Mn2F5 [No. 2]
functional: r2SCAN+U+rVV10
calculated density: 3.71 g/cm³
energy relative to competing phases: 1 meV/atom
expt.: Mn2F5 (phase not stated): density 3.93 g/cm³ (powder, X-ray density from the cell, X-ray diffraction)